{"compound": "monolayer Mo0.25W0.75S2 stacked on monolayer SiH", "method": "r2SCAN+rVV10 with HSE06 band edges", "CBO (top layer − the bottom layer) [eV]": -1.283}
{"compound": "monolayer CH stacked on monolayer WS2", "method": "r2SCAN+rVV10 with HSE06 band edges", "CBO (top layer − the bottom layer) [eV]": 2.74}
{"compound": "monolayer Sb2Te2Se stacked on monolayer MoTeS", "method": "r2SCAN+rVV10 with HSE06 band edges", "CBO (top layer − the bottom layer) [eV]": 0.199}
{"compound": "monolayer TiNBr stacked on monolayer PtTe2", "method": "r2SCAN+rVV10 with HSE06 band edges", "remark": "unreliable, as it has next to no gap", "CBO (top layer − the bottom layer) [eV]": -0.894}
{"compound": "monolayer MgAl2Se4 stacked on monolayer PbI2", "method": "r2SCAN+rVV10 with HSE06 band edges", "CBO (top layer − the bottom layer) [eV]": 0.996}
{"compound": "monolayer PtS2 stacked on monolayer In2Se3-tet", "method": "r2SCAN+rVV10 with HSE06 band edges", "CBO (top layer − the bottom layer) [eV]": -0.251}
{"compound": "GaGeTe on MoSi2N4", "method": "r2SCAN+rVV10 with HSE06 band edges", "CBO (top layer − the bottom layer) [eV]": -0.177}
{"compound": "LaOBr on WSeTe", "method": "r2SCAN+rVV10 with HSE06 band edges", "CBO (top layer − the bottom layer) [eV]": 0.767}